First-principles data

formula	symmetry	functional	remark	result
CaPtSc2O5	Cmcm	r²SCAN	-	unit-cell volume 456.5 Å³; number of formula units Z 4; volume per atom 12.68 Å³
trigonal Pt₂S₂Se₄Ti	P3m1, trigonal	GFN1-xTB (tight binding)	doubtful: it relaxed to a cell whose proportions differ from the given one's by over 8%	unit cell volume (9 atoms) 161.5 Å³; volume per atom 17.95 Å³
cubic Cs₂CuF₆Tl	Fm3̄m, cubic	HSE06+D3	-	unit-cell volume (40 atoms) 736.8 Å³
rhombohedral AgInS₂	R3̄m, rhombohedral	GGA-PBEsol	-	unit cell volume (hexagonal axes) 229.9 Å³; number of formula units Z 3
Ca2IrRhAg	Cm	SCAN+rVV10	-	unit cell volume 207.4 Å³; number of atoms in the cell 10
Gd2YS4	P4/mmm	r²SCAN	-	conventional cell volume (7 atoms) 168.9 Å³
RbKNaP	P63mc	r²SCAN	-	cell volume V (8 atoms) 257.1 Å³
monoclinic AlGa₃In₂P₆	Cm, monoclinic	GFN1-xTB (tight binding)	-	unit cell volume 557.4 Å³; number of atoms in the cell 24
trigonal S₄TaW	P3̄m1, trigonal	rVV10	-	unit cell volume (12 atoms) 232.0 Å³
tetragonal ordered In₀.₂Ga₀.₈Sb	I4̄m2, tetragonal	LAK	-	conventional cell volume 641.7 Å³; number of atoms in the cell 20
HgZnSTe	P3m1	Stillinger-Weber (force field)	-	volume of the unit cell 106.5 Å³; number of atoms in the cell 4
Hf3Fe2Cu	P4/mmm	r²SCAN	-	volume of the unit cell (6 atoms) 93.74 Å³
Mg3Au6Cd	P21/m	r²SCAN	-	cell volume 354.4 Å³; number of formula units Z 2
monoclinic AsBiSeTe₂	P2/m, monoclinic	r2SCAN+rVV10	-	volume of the unit cell 301.6 Å³; number of atoms in the cell 10
tetragonal TaZr	P4/nmm, tetragonal	PET-OMAD-S (machine-learned potential)	-	cell volume V (Z = 2) 79.29 Å³
tetragonal AlHfO₆Ta	P4₂nm, tetragonal	GGA-PBEsol	-	volume of the conventional unit cell 198.1 Å³; number of formula units Z 2